According to r2SCAN+U+rVV10, LiBa6CaLa6NiW6O36 (#1) (remark: the magnetic order is undecided) has a net magnetic moment of 1.00 μB/formula unit.
According to PBE, HfNi4B4 (#137) has a net moment of 0.00 μB per formula unit.
At the r2SCAN+rVV10 level, CsClF2 (#140) shows a total spin moment of 0.00 μB per formula unit.
According to r2SCAN, AgBiCd2Se4 (P3m1) has a net moment per formula unit of 0.00 μB.
At the r2SCAN level, adelite (CaMg(AsO4)(OH)) shows a net magnetic moment of 0.00 μB/formula unit.
At the r2SCAN level, WAl3 (C2) shows a magnetic moment of 0.00 μB/formula unit.
According to r2SCAN, Ca4Mn3O9 (#8) has a net magnetic moment per formula unit of 0.00 μB.
At the r2SCAN level, IrCo2Pd2 (#85) (remark: another spin order may be lower) shows a magnetic moment of 5.39 μB per formula unit.
According to PBEsol, Fe2SnPb (#44) (remark: another spin order may be lower) has a total magnetic moment of 3.97 μB per formula unit.
According to r2SCAN, Sc5Cu2Sb (#140) has a total spin moment per formula unit of 0.00 μB.
At the r2SCAN+rVV10 level, Sr2NbMoO6 (#14) shows a total spin moment of 0.00 μB per formula unit.
According to PBEsol, FePt2Ni (#123) has a total spin moment per formula unit of 4.67 μB.
At the optPBE-vdW level, Co2PtCu8 (#12) (remark: another spin order may be lower) shows a magnetic moment of 3.03 μB per formula unit.
At the r2SCAN+U level, alpha-Cu(IO3)2 shows a net moment of 0.00 μB per formula unit.
At the r2SCAN level, SrEuCo4P4 (P4/mmm) shows a total magnetic moment of 0.00 μB/formula unit.
At the r2SCAN level, MgIr3 (#139) shows a total spin moment of 0.00 μB per formula unit.
At the r2SCAN+U level, La11V4O26 (#1) (remark: the magnetic order is undecided) shows a total spin moment of 1.00 μB/formula unit.
According to r2SCAN, La4Y2O9 (#12) has a net moment of 0.00 μB/formula unit.
According to r2SCAN, Sc3PbC (#221) has a net magnetic moment per formula unit of 0.00 μB.
At the r2SCAN+U level, Ba8Mn8O21 (#6) shows a total magnetic moment per formula unit of 0.00 μB.
According to PBEsol+SOC, V6GeSn5 (P3m1) (remark: doubtful; another spin order may be lower) has a magnetic moment of 0.77 μB per formula unit.
According to PBEsol, Nb2Mn3Sn (#194) has a magnetic moment of 0.00 μB/formula unit.
According to r2SCAN+rVV10, In8SbAs7 (#216) has a net moment of 0.00 μB per formula unit.
According to r2SCAN, K2EuWO4(PO4) (#73) (remark: the magnetic order is undecided) has a magnetic moment of 6.00 μB/formula unit.